Simulation summary

We ran HSE06 on a (110)-oriented Ag1 Ni1 Ti1 surface [I4mm, #107] (11.2 Å thick film) and found that its theoretical band gap is 0.00 eV.

When C4H16Cl2CuN4O8 [P-1] is calculated with r2SCAN+rVV10, the energy above the hull (EAH) is 600 meV atom⁻¹, the E_coh per atom is 3.62 eV per atom and the ρ is 2.07 g/cc.

When Al2 Ba3 O9 W1 [P-3m1, #164] is calculated with r²SCAN, the lowest q = 0 optical phonon frequency ν_opt (minus sign if imaginary) is 92.07 cm-1.

When FeSiB [C2/m] is calculated with r2SCAN+DMFT at 600 K with a fixed double counting, paramagnetic, the DMFT gap in the paramagnetic phase is 0.0 eV, the highest DMFT-calculated instantaneous local moment along the quantization axis is 1.66 μB and the largest long-time local moment (z component, paramagnetic DMFT) is 0.45 μB.

When Ho2SiO5 [P21/c] is calculated with r²SCAN, the peak center of the strongest Raman line is 884 cm-1 and the average electronic dielectric constant is 3.51.

When ZnV2O4 [I41/a] (at 300 K) is calculated with r2SCAN+U, the phononic part of the thermal conductivity is 27 W/(m K), the lattice thermal conductivity κ_pure of isotopically pure material is 27 W/(m K), the lattice thermal conductivity of a polycrystal with 100 nm grains is 11 W/(m K), the thermal diffusivity due to phonons is 9.2 mm²/s, the volumetric heat capacity at constant volume is 2.93 MJ/(m³ K) and the anharmonic phonon linewidth as a percentage of phonon frequency (weighted by heat capacity) is 0.89.

When the Mg_La defect in Al1 La2 O6 Sc1 [P2₁/c, #14] is calculated with r2SCAN with HSE06 band edges, the (+/0) defect level above the top of the valence band is 0.74 eV, the (+/0) defect level below the bottom of the conduction band is 5.17 eV, the (0/-) defect level above the top of the valence band is 0.83 eV and the (0/-) defect level below the bottom of the conduction band is 5.08 eV.

When InIrO4 [P2/c] (at 300 K) is calculated with r²SCAN, the a-axis lattice thermal conductivity of a single 100 nm grain is 6.7 W/(m K), the lattice contribution to the thermal conductivity along b within one grain of size 100 nm is 6.5 W/(m K) and the κL along c in a single 100 nm grain is 10 W/(m K).

We ran DD-PBE0 on F6 Li1 Ru1 [P312, #149] (+3% isotropic strain within the (11-20) plane) and found that its largest local spin magnetic moment μ_spin is 1.981 μB.

When linzhiite (iron disilicide) (+1% uniaxial deformation along [001]) is calculated with HSE06, the lowest q = 0 optical phonon frequency ν_opt (minus sign if imaginary) is 230.4 cm-1.

When Cd1 K2 Se4 Si1 [I-42m, #121] is calculated with SCAN, the formation energy from the elements is -1.00 eV per atom.

We ran r²SCAN on LaPt3S4 [Pm-3n] and found that its n(La 5d) per atom summed over filled states is 1.9, its n(La 4f) per atom summed over filled states is 0.3, its barycentre of the filled part of the La 4f band referenced to the Fermi energy is -2.76 eV, its n(Pt 5d) per atom summed over filled states is 8.8, its barycentre of the filled part of the Pt 5d band referenced to the Fermi energy is -3.52 eV and its n(S 3p) per atom summed over filled states is 4.4.

When Ba2LaPd4Sn3 [P-4m2] is calculated with r²SCAN, the ⟨V_Bader⟩(Ba) is 27.3 Å^3, the ⟨V_Bader⟩(La) is 23.4 Å^3, the ⟨V_Bader⟩(Pd) is 25.4 Å^3 and the ⟨V_Bader⟩(Sn) is 26.3 Å^3.

We ran r2SCAN+U on Li4MnIrO6 [C2] and found that its maximum spin moment within an atomic sphere is 2.72 μB.

When Hf2 Mo1 [C2/m, #12] is calculated with r²SCAN, the ρ is 12.76 g/cc, the E_coh per atom is 6.17 eV per atom and the electronic density of states at the Fermi level N(EF) is 0.827 per eV per atom.

We ran r2SCAN+rVV10 with HSE06 band edges on P-3m1 Sm₂O₂S(01-11) on top of Pnma MoO₃(100) (remark: 4f levels left out) and found that its valence band offset Ev(film) − Ev(substrate) is 2.82 eV and its conduction band offset Ec(film) − Ec(substrate) is 3.55 eV.

We ran r2SCAN+rVV10 on C₆H₁₂CaO₁₂S₂ [P-1, #2] and found that its shortest H–O distance is 0.97 Å, its shortest H–C distance is 1.08 Å, its shortest C–O distance is 1.34 Å, its shortest C–C distance is 1.38 Å, its shortest O–S distance is 1.46 Å and its shortest Ca–O distance is 2.29 Å.

We ran r2SCAN + spin-orbit coupling on Ba1 F6 Mg1 V1 [P-31c, #163] and found that its MAE density is 0.018 MJ/m³, its anisotropy energy E_ani is 0.016 meV per magnetic atom and its μ₀M_spin is 0.25 T.

We ran r²SCAN on Ni4In [I4/m] and found that its largest atomic magnetic moment is 0.45 μB, its magnetization is 0.30 T, its magnitude of the spin polarization at the Fermi level is 58 % and its energy advantage of parallel spin alignment over the best alternative arrangement is 13 meV per magnetic atom.

When Im-3m Nb(100) on P4/mmm BaNb4O6(001) is calculated with r2SCAN+rVV10, the work of separation is 2.46 J m-2, the shortest film–substrate distance is 2.17 Å and the ΔΦ (film relative to the substrate) is 0.47 eV.

We ran r²SCAN on Mn1 Ni1 Te1 [F-43m, #216] and found that its Ni 3d projected DOS at the Fermi level (states/eV per Ni atom) is 0.040, its Mn 3d projected DOS at the Fermi level (states/eV per Mn atom) is 0.007, its Te 5s projected DOS at the Fermi level (states/eV per Te atom) is 0.001 and its Te 5p projected DOS at the Fermi level (states/eV per Te atom) is 0.051.

We ran r2SCAN+U on Mg1 Ni1 O2 [R-3m, #166] (temperature: 300 K) and found that its a-axis lattice thermal conductivity of a single 100 nm grain is 17 W/(m K), its lattice contribution to the thermal conductivity along b within one grain of size 100 nm is 17 W/(m K) and its κL along c in a single 100 nm grain is 11 W/(m K).

We ran r2SCAN+rVV10 on the Pm-3m MgAg(110)/F-43m SiGe(110) interface (remark: this method failed a lab check: work of separation) and found that its work of separation is 2.00 J m-2.

We ran r2SCAN+rVV10 on Fm-3m NiO(100) on P-421m BaTe3(001) and found that its work of separation is 0.39 J m-2, its shortest film–substrate distance is 2.96 Å and its interface dipole (ID) is -0.32 eV.